Calculated properties

Hf2CN [Pm] by DFT-PBE => atomic volume 12.2 A^3/atom
GeH4 [R-3m] by r²SCAN+rVV10 => ρ_calc 2.81 g/cc, formation energy with respect to competing phases 309 meV per atom, cohesion energy 2.38 eV per atom, total density of states (TDOS) at E_F 0.09 per eV per atom
Lu2TeO6 [P321] by DFT (r2SCAN) => atomic volume 13.1 A^3/atom
KLi2LaF6 [P4/mmm] by DD-r²SCANH with spin-orbit coupling => calculated bandgap 11.18 eV
SnNb2CCl2 [P-3m1], wavelength: 633, thickness: 10 by DFT-PBEsol => minimum plasma energy over polarizations 0.54 eV, reflectance at 633 nm 57 %, quasi-static Q_LSPR (−ε_1/ε_2) at 633 nm 0.26, CIELAB lightness 82, a* (+ red, − green) -4, b* color value (+ yellow, − blue) 3
TlBiSe2 [R-3m] by DFT-PBEsol => atomic volume 28.8 A^3/atom
Y3Mg2Tl [P-3m1] by DFT (LDA) => ΔE_f -0.27 eV per atom
NaLi4 [I4/mmm] by DFT (r2SCAN) => ΔE_f 0.02 eV per atom